Hf3Si4AsTe (Amm2) was studied in DFT (r2SCAN), where its volume of the unit cell equals 681.8 Å³ and its number of atoms in the cell equals 36. Within CHGNet 0.3.0 (machine-learned potential), Heusler Ni2MnIn is found to have a volume of the unit cell of 221.9 Å³ and a number of formula units Z of 4.